Crystal; Space group; Theory; Remark; Lattice-mediated part of the Pockels coefficient r63 [pm/V]; Lattice-mediated part of the Pockels coefficient r41 [pm/V]; Lattice-mediated part of the Pockels coefficient r52 [pm/V]
Se; C2221, #20; r²SCAN and r²SCAN+rVV10; signs depend on the cell's orientation; -0.60; -0.49; -0.67